Simulation summary

* Pb3Ge5 (R3m): PBEsol unit-cell volume (hexagonal axes) 666.8 Å³, number of formula units Z 3
* TaAgAl₂ (P4/mmm): r2SCAN unit-cell volume 64.32 Å³, number of atoms in the cell 4
* Hf₂InB₂ (Cmmm): r2SCAN+SOC unit-cell volume 148.1 Å³, number of formula units Z 2, volume per atom 14.81 Å³
* palladium (Fm-3m): GFN1-xTB (tight binding) unit-cell volume (4 atoms) 63.27 Å³, volume per atom 15.82 Å³
* TiV₂N (P4/nmm): SG4 unit-cell volume 91.39 Å³, number of atoms in the cell 8, volume per atom 11.42 Å³
* PtAg8 (I4/mmm): PBEsol unit-cell volume (Z = 2) 295.0 Å³
* Sc2InYN4 (Cmmm): PET-OMAD-S (machine-learned potential) unit-cell volume 197.0 Å³, number of formula units Z 2, volume per atom 12.32 Å³
* Ta₃O₈ (Pmma): r2SCAN unit-cell volume 591.4 Å³, number of formula units Z 4